DFT results

At the r2SCAN+rVV10 level, a Ti<sub>3</sub>AlN (100)/Be (0001) junction shows a work of separation of 3.21 J/m², a shortest distance across of 2.38 Å and a contact potential of -1.22 eV.
According to r2SCAN+rVV10, a GdScO<sub>3</sub> (001)/CuInSe<sub>2</sub> (110) junction has a work of separation of 1.20 J/m², a shortest distance across of 2.00 Å and an interface dipole of -1.10 eV.
According to r2SCAN+rVV10, a PtGe<sub>2</sub> (010)/CuFeO<sub>2</sub> (01-12) junction (remark: this method failed a lab check: work of separation) has a work of separation of 1.40 J/m².
According to r2SCAN+rVV10, a PbS (100)/BaGeO<sub>3</sub> (001) junction has a work of separation of 0.481 J/m², a shortest distance across of 2.46 Å and an interface dipole of 1.00 eV.